* MnBi2O6 (space group P-31m): PET-OMat-S (machine-learned potential) (remark: not the ground state) cell volume V (9 atoms) 125.9 Å³
* trigonal BiGa3Ni3 (space group P-3m1, No. 164): DFT (r2SCAN) cell volume V 219.9 Å³, number of atoms in the cell 14
* epsilon-TaN (space group P-62m, No. 189): rev-vdW-DF2 cell volume V (6 atoms) 67.89 Å³
* trigonal ordered Pt2AuSe1.5S1.5 (space group P3m1, No. 156): DFT (r2SCAN) cell volume V (12 atoms) 230.3 Å³
* orthorhombic AgCNS: MACE-MPA-0+D3(BJ) (machine-learned potential) cell volume V 322.0 Å³, number of atoms in the cell 16
* monoclinic Ti5ZrC6 (space group C2/m, No. 12): DFT (r2SCAN) cell volume V (Z = 2) 255.6 Å³
* orthorhombic InCo2Er (space group Pmma, No. 51): DFT (r2SCAN) cell volume V (8 atoms) 141.7 Å³
* orthorhombic Mn3Zr2Ge4 (space group Fmmm, No. 69): MACE-MPA-0 (machine-learned potential) cell volume V 573.9 Å³, number of formula units Z 4
* tetragonal Al2PtNi (space group I-4m2, No. 119): rVV10 cell volume V 110.5 Å³, number of atoms in the cell 8
* hexagonal WC (space group P6_3/mmc, No. 194): MACE-MPA-0 (machine-learned potential) cell volume V 82.55 Å³, number of atoms in the cell 8
* monoclinic InGaBAlP4 (space group Pm, No. 6): BLYP cell volume V 167.4 Å³, number of atoms in the cell 8
* orthorhombic Cu4RbFr3 (space group Pmmm, No. 47): DFT-PBEsol cell volume V (8 atoms) 286.8 Å³, volume per atom 35.85 Å³
* cubic SnCdLi2 (space group F-43m, No. 216): DFT (r2SCAN) cell volume V 309.9 Å³, number of atoms in the cell 16
* orthorhombic ordered K0.5Na0.5Mn2O4 (space group Pmmn, No. 59): PBE+U cell volume V 376.9 Å³, number of atoms in the cell 28
* tetragonal GaPt4Cd3 (space group I4/mmm, No. 139): PET-OMAD-S (machine-learned potential) cell volume V 258.5 Å³, number of atoms in the cell 16
* chromatite (CrCaO4): r2SCAN+U cell volume V (Z = 4) 326.9 Å³
* hexagonal MnYO3 (space group P6_3cm, No. 185): r2SCAN0 cell volume V (30 atoms) 366.9 Å³, volume per atom 12.23 Å³
* orthorhombic PdRbCsH2 (space group Cmcm, No. 63): DFT (LDA) cell volume V 451.2 Å³, number of atoms in the cell 20, volume per atom 22.56 Å³
* tetragonal AlRu2Sc4Li (space group P4/mmm, No. 123): DFT (r2SCAN) cell volume V (8 atoms) 146.0 Å³
* Mo4S7Se (space group Cm): GFN1-xTB (tight binding) (remark: doubtful: it relaxed to a cell whose proportions differ from the given one's by over 8%) cell volume V 437.1 Å³, number of formula units Z 2
* GaIn2Sb2As (space group P3m1): MACE-MPA-0 (machine-learned potential) cell volume V 192.9 Å³, number of formula units Z 1
* orthorhombic Os2HoB2 (space group Fddd, No. 70): DFT-PBE cell volume V 584.4 Å³, number of atoms in the cell 40, volume per atom 14.61 Å³
* monoclinic Ta7S12 (space group C2/m, No. 12): r2SCAN+rVV10 cell volume V 704.9 Å³, number of formula units Z 2
* SrZn15S16 (space group Pm): DFT-PBEsol cell volume V 638.4 Å³, number of atoms in the cell 32